Calculated properties

According to r²SCAN+rVV10, Ta3NbTe8 (R-3m) has an energy above hull of 40 meV/atom, a cohesive energy of 4.74 eV/atom, a states at Fermi level of 0.64 per eV per atom, an unenhanced Sommerfeld coefficient of 18.0 mJ/(mol K²), a density of 8.31 g/cm³ and a formation energy with spin-orbit coupling of -0.413 eV/atom.

At the r2SCAN meta-GGA level, Ag4In3Sn (No. 25) shows an energy above hull of 68 meV/atom, a cohesive energy of 2.73 eV/atom, a states at Fermi level of 0.29 per eV per atom, an unenhanced Sommerfeld coefficient of 5.52 mJ/(mol K²), a density of 8.71 g/cm³ and a formation energy with spin-orbit coupling of 0.016 eV/atom.

According to r2SCAN meta-GGA, AgNiY2 (No. 11) has an energy above hull of 44 meV/atom, a cohesive energy of 4.24 eV/atom, a states at Fermi level of 0.63 per eV per atom, an unenhanced Sommerfeld coefficient of 5.92 mJ/(mol K²) and a density of 6.40 g/cm³.

At the r²SCAN+rVV10 level, SrZn (P63/mmc) shows an energy above hull of 0.0 meV/atom, a cohesive energy of 2.01 eV/atom, a states at Fermi level of 0.70 per eV per atom, an unenhanced Sommerfeld coefficient of 3.32 mJ/(mol K²) and a density of 3.74 g/cm³.

At the r2SCAN meta-GGA level, BaGa2Ni (No. 63) shows an energy above hull of 16 meV/atom, a cohesive energy of 3.56 eV/atom, a states at Fermi level of 0.56 per eV per atom, an unenhanced Sommerfeld coefficient of 5.28 mJ/(mol K²) and a density of 6.35 g/cm³.

At the r2SCAN meta-GGA level, Ba4GeZn3 (No. 25) shows an energy above hull of 71 meV/atom, a cohesive energy of 2.36 eV/atom, a states at Fermi level of 0.71 per eV per atom, an unenhanced Sommerfeld coefficient of 13.44 mJ/(mol K²) and a density of 4.81 g/cm³.

At the r2SCAN meta-GGA level, Hf2Co12P7 (P-6) shows an energy above hull of 0.0 meV/atom, a cohesive energy of 5.14 eV/atom, a states at Fermi level of 0.29 per eV per atom, an unenhanced Sommerfeld coefficient of 14.3 mJ/(mol K²), a density of 8.94 g/cm³ and a formation energy with spin-orbit coupling of -0.700 eV/atom.

At the r2SCAN meta-GGA level, BaAl2 (C2/m) shows an energy above hull of 8 meV/atom, a cohesive energy of 3.36 eV/atom, a states at Fermi level of 0.48 per eV per atom, an unenhanced Sommerfeld coefficient of 3.42 mJ/(mol K²) and a density of 3.63 g/cm³.

According to r²SCAN+rVV10, N2PSr8 (No. 12) has an energy above hull of 130 meV/atom, a cohesive energy of 3.17 eV/atom, a states at Fermi level of 0.21 per eV per atom, an unenhanced Sommerfeld coefficient of 5.5 mJ/(mol K²) and a density of 2.71 g/cm³.

At the r²SCAN+rVV10 level, Pd2Sb3Sr3 (No. 63) shows an energy above hull of 13 meV/atom, a cohesive energy of 3.92 eV/atom, a states at Fermi level of 0.28 per eV per atom, an unenhanced Sommerfeld coefficient of 5.20 mJ/(mol K²), a density of 6.53 g/cm³ and a formation energy with spin-orbit coupling of -1.030 eV/atom.

According to r2SCAN meta-GGA, AgLaSnSr (No. 216) has an energy above hull of 65 meV/atom, a cohesive energy of 3.56 eV/atom, a states at Fermi level of 0.28 per eV per atom, an unenhanced Sommerfeld coefficient of 2.60 mJ/(mol K²), a density of 6.20 g/cm³ and a formation energy with spin-orbit coupling of -0.593 eV/atom.

At the r2SCAN meta-GGA level, B2GdIr2 (No. 70) shows an energy above hull of 0.0 meV/atom, a cohesive energy of 6.95 eV/atom, a states at Fermi level of 0.44 per eV per atom, an unenhanced Sommerfeld coefficient of 5.25 mJ/(mol K²), a density of 12.74 g/cm³ and a formation energy with spin-orbit coupling of -0.813 eV/atom.